Calculated properties

Q: What does r2SCAN meta-GGA give for Pt$_{9}$Cu$_{2}$In (space group No. 123)?
A: The volume of the unit cell (12 atoms) is 180.2 Å³.

Task: estimate the r2SCAN meta-GGA result for SrEu$_{2}$(PO$_{4}$)$_{2}$ (space group No. 166).
Answer: volume of the unit cell (hexagonal axes, Z = 3) 496.9 Å³ and volume per atom 12.74 Å³

Q: What does r²SCAN+rVV10 give for Li$_{3}$YBr$_{4}$Cl$_{2}$ (space group No. 5)?
A: The volume of the unit cell is 483.2 Å³, the number of formula units Z is 2 and the volume per atom is 24.16 Å³.

Task: estimate the DFT (PBE) result for GaSn (space group No. 221).
Answer: volume of the unit cell 47.38 Å³ and number of atoms in the cell 2

Task: estimate the EAM (force field) result for Fe$_{2}$Co$_{2}$Cu$_{5}$Au$_{3}$ (space group No. 8).
Answer: volume of the unit cell 311.8 Å³ and number of formula units Z 2

Task: estimate the r2SCAN meta-GGA result for Ni$_{2}$CuSi (space group No. 139).
Answer: volume of the unit cell 85.76 Å³ and number of formula units Z 2

Task: estimate the DFT (PBEsol) result for Ba$_{3}$ZrOsO$_{7}$ (space group No. 107).
Answer: volume of the unit cell 355.8 Å³ and number of atoms in the cell 24

Q: What does HSE06 hybrid DFT give for lillianite (Pb$_{3}$Bi$_{2}$S$_{6}$) (remark: it relaxed far from the starting structure)?
A: The volume of the unit cell is 1152 Å³ and the number of atoms in the cell is 44.

Q: What does DFT (PBEsol) give for w-boron arsenide?
A: The volume of the unit cell is 54.45 Å³ and the number of formula units Z is 2.

Q: What does r2SCAN meta-GGA give for TlTa$_{6}$S$_{4}$ (space group No. 14)?
A: The volume of the unit cell is 924.0 Å³ and the number of formula units Z is 4.

Task: estimate the r2SCAN meta-GGA result for YPt$_{3}$P (space group No. 99).
Answer: volume of the unit cell 86.74 Å³ and number of formula units Z 1

Task: estimate the r2SCAN meta-GGA result for Lu$_{2}$CrH$_{6}$ (space group No. 225).
Answer: volume of the unit cell 313.6 Å³ and number of atoms in the cell 36

Task: estimate the DFT (PBEsol) result for TiPtCoCu (space group No. 11).
Answer: volume of the unit cell (Z = 2) 102.4 Å³

Q: What does r2SCAN meta-GGA give for YFe2BeSi (space group I4mm)?
A: The volume of the unit cell is 145.5 Å³, the number of atoms in the cell is 10 and the volume per atom is 14.55 Å³.

Q: What does r²SCAN+rVV10 give for C$_{13}$H$_{10}$BrN$_{3}$O$_{2}$ (space group No. 2)?
A: The volume of the unit cell (58 atoms) is 587.0 Å³.

Task: estimate the DFT (PBEsol) result for TaWC$_{2}$ (space group No. 166).
Answer: volume of the unit cell (hexagonal axes, 12 atoms) 127.2 Å³

Task: estimate the DFT (PBEsol) result for NbMo$_{3}$N$_{4}$ (space group No. 12).
Answer: volume of the unit cell (Z = 2) 159.8 Å³

Task: estimate the DFT (PBEsol) result for PbGa$_{2}$Te$_{4}$ (space group No. 66).
Answer: volume of the unit cell (28 atoms) 864.4 Å³

Q: What does r2SCAN meta-GGA give for Ta$_{3}$B$_{2}$ (space group No. 127)?
A: The volume of the unit cell (10 atoms) is 125.7 Å³.

Q: What does PET-OMAD-S (machine-learned potential) give for Hf$_{2}$TiC$_{3}$ (space group No. 164)?
A: The volume of the unit cell is 68.87 Å³ and the number of formula units Z is 1.

Task: estimate the r2SCAN meta-GGA result for BaCoO$_{2}$ (space group No. 15).
Answer: volume of the unit cell (Z = 8) 525.8 Å³

Task: estimate the r2SCAN meta-GGA result for Ti$_{2}$Sn (space group No. 194).
Answer: volume of the unit cell (6 atoms) 109.1 Å³

Task: estimate the SevenNet-l3i5 (machine-learned potential) result for magnesium chromite (space group No. 36).
Answer: volume of the unit cell (Z = 4) 277.1 Å³

Q: What does SevenNet-l3i5 (machine-learned potential) give for Ga$_{2}$AlInS$_{6}$ (space group No. 8)?
A: The volume of the unit cell is 447.6 Å³ and the number of formula units Z is 2.